MgCdCl2 (space group C2/m) by LDA (remark: doubtful: it includes the strain energy of another functional's geometry) => total energy with respect to the R-3m structure -12.16 meV/atom